Reported measurements

## Pb3Zr5 (D8_8, P63/mcm, Z = 2)
Lab-measured results
unit cell volume: 369.4 Å³